DFT results

## BeAl4B2O10 (Pc)
DFT-r2SCAN results
conventional cell volume (34 atoms): 278.8 Å³

## monoclinic NbTa2W8 (#12)
HISS results
unit cell volume (Z = 2): 356.4 Å³
volume per atom: 16.20 Å³

## wurtzite MgTe
DFT-PBEsol results
volume of the unit cell (4 atoms): 133.7 Å³

## rhombohedral Al3As4B (#160)
MACE-MPA-0 (machine-learned potential) results
cell volume (hexagonal axes, Z = 3): 510.0 Å³
volume per atom: 21.25 Å³

## tetragonal O9SW2 (#123)
DFT-PBE results
volume of the conventional unit cell: 156.8 Å³
number of atoms in the cell: 12
volume per atom: 13.07 Å³

## Sr6ZnAl (Cmmm)
DFT-r2SCAN results
conventional cell volume (Z = 2): 682.2 Å³

## tetragonal AgC2Cs (#123)
DFT (LDA) results
cell volume V (4 atoms): 110.8 Å³
volume per atom: 27.70 Å³

## monoclinic BiSbSe3 (#8)
PBE+D3(BJ) results
conventional cell volume (Z = 6): 817.7 Å³